When ordered Ba0.8Sr0.2O (#87) is calculated with r²SCAN+rVV10, the volume is 20.2 Å³/atom. We ran r²SCAN+U on Ca2MgFeO6 (calcium magnesium iron oxide) (#12) and found that its theoretical Eg (insulating spin channel) is 1.77 eV. We ran r²SCAN with spin–orbit coupling on ordered AlSb0.75As0.25 (#215) and found that its valence-band spin-orbit splitting ΔSO is 0.59 eV, its hole-band spin splitting is 0.00 meV and its CB spin splitting is 0.00 meV. When Rb2CuPu3O12 (rubidium copper plutonium oxide) (#2) is calculated with r²SCAN+U, the Pu–O nearest-neighbor distance is 1.81 angstrom, the Cu–O nearest-neighbor distance is 1.90 angstrom and the Rb–O nearest-neighbor distance is 3.01 angstrom. We ran r²SCAN+rVV10 with HSE06 band edges on HgCd3Te4 (P-43m) and found that its p-type pinning energy E_pin(p) − E_VBM is -0.16 eV and its n-type Fermi-level limit below the conduction band edge is -0.17 eV. When Ca2VO4 (calcium vanadium oxide) (#122) is calculated with r²SCAN+U and HSE06, the maximum longitudinal piezoelectric modulus e is 0.12 C/m², the effective d33 along the optimum direction is 2.6 pC/N, the maximum shear piezoelectric charge constant is 16.3 pC/N, the hydrostatic piezoelectric strain coefficient (magnitude) is 0.0 pC/N, the largest longitudinal piezoelectric voltage constant is 31.8 mV m/N and the largest squared thickness coupling factor is 0.1 %. When Cu3SbSe4 (#31) is calculated with HSE06, the theoretical band gap is 0.00 eV. When Cu3SbSe4 (I-42m) is measured, the band gap is 0.31 eV (298 K). We ran r²SCAN+U shifted to the HSE06 gap on MgFeF4 (magnesium iron fluoride) (#15) and found that its direct-transition absorption onset at α = 1 × 10⁴ cm⁻¹ is 6.26 eV, its theoretical E_onset − Eg is 2.25 eV, its direct-transition absorption onset at α = 10 × 10⁴ cm⁻¹ is 7.97 eV, its coefficient of direct absorption for 589 nm light is 0.00 per μm and its ideal solar cell efficiency for a 0.5 μm thick absorber with direct absorption only is 0.0 %. We ran r²SCAN+rVV10 on C12H6N4O2S (#2) and found that its energy above the ground-state hull is 295 meV/atom, its crystal binding energy relative to isolated atoms is 5.41 eV per atom and its theoretical density is 1.75 g/cm^3. When the O_P defect in PRhSb (#14) is calculated with r²SCAN with HSE06 band edges, the 0–0 transition energy for hole capture starting from charge state 0 is 0.43 eV, the relaxation energy for hole capture in charge state 0 is 0.14 eV, the mean phonon energy Eph for capture of a hole by the 0 charge state is 26 meV, the lower-bound Huang-Rhys factor for capture of a hole by the defect with charge 0 is 5.4, the classical barrier ΔEb for non-radiative hole capture in the 0 charge state is 0.15 eV and the vertical emission energy for radiative hole capture by the 0 state is 0.29 eV. We ran HSE06 on the Ta-Au compound TaAu (#67) (at 20 GPa) and found that its volume is 16.1 Å³/atom. We ran r2SCAN on Mn (#229) and found that its bare intraband plasma frequency ħω_p is 5.94 eV, its energy of the lowest-lying plasmon is 6.32 eV, its absorptance averaged over the solar spectrum in the opaque limit is 47 %, its luminous transmittance of a 10 nm thick film is 44 % and its mean imaginary part of the interband dielectric function from 800 to 2500 nm is 4.7. When InGaZnO4(11-20) with a VB2(10-11) overlayer is calculated with r²SCAN+rVV10 (remark: this method failed a lab check: work of separation), the W_sep is 1.27 J/m². We ran r²SCAN+rVV10 on Pt3Sn(111) in contact with fluorite-structured NiSi2(110) and found that its interfacial distance is 2.05 angstrom. We ran PET-OMat-S (machine-learned potential) on Ca8Ir (Fm-3m) and found that its longitudinal sound velocity vl (polycrystalline) is 3.519 km/s, its polycrystalline transverse sound velocity is 1.921 km/s and its Debye characteristic temperature from elastic data is 188.5 K. When UVCl6 (C2/m) is calculated with HSE06, the maximum magnitude of the atomic-sphere moment μ(V) is 2.45 μ_B and the maximum magnitude of the atomic-sphere moment μ(U) is 1.90 μ_B. We ran r2SCAN on LiAcHf2N4 (Cmcm) and found that its electron effective mass along the a axis is 0.22 m_0, its conduction-band effective mass along b is 0.49 m_0 and its me* along c is 0.62 m_0. We ran r²SCAN shifted to the HSE06 gap on CuScSnSe2S (Cmcm) and found that its long-wavelength index of refraction is 3.39, its optical dielectric constant is 11.5, its real part of the complex refractive index at 589 nm is 4.13, its long-wavelength refractive-index anisotropy is 0.053, its birefringence at 589 nm is 0.138 and its direct-transition absorption onset at α = 1 × 10⁴ cm⁻¹ is 2.20 eV. When Fm-3m Au(100) on I-4 InPS4(100) is calculated with r²SCAN+rVV10 (remark: this method failed a lab check: work of separation), the W_sep is 0.909 J/m². We ran r²SCAN+rVV10 on C3Si2Ti (#156) (remark: doubtful) and found that its hole effective mass (harmonic mean over directions) is 0.775 m_0. We ran r²SCAN+U+rVV10 on CuCdCl4 (C2/c) and found that its copper 3d occupation number per atom is 9.3, its occupied Cu 3d band centre relative to the VBM is -3.22 eV, its cadmium 4d occupation number per atom is 10, its occupied Cd 4d band centre relative to the VBM is -6.79 eV, its chlorine 3p occupation number per atom is 5.6 and its occupied Cl 3p band centre relative to the VBM is -1.87 eV. We ran r2SCAN on NaFe4P12 (Im-3) and found that its volume is 13.9 Å³/atom. We ran PBEsol on the Sc-Au-In compound Sc4Au3In (#166) (at 1.5 GPa) and found that its volume is 19.3 Å³/atom. When the F_O defect in C11H13ClN2O2 (#4) (site 2a: 0.41 0.21 0.93) is calculated with HSE06, the trap level Et − Ev (+/0) is 1.28 eV, the donor ionization energy (+/0) is 2.89 eV, the acceptor ionization energy (0/-) is 3.50 eV and the trap depth Ec − Et (0/-) is 0.67 eV.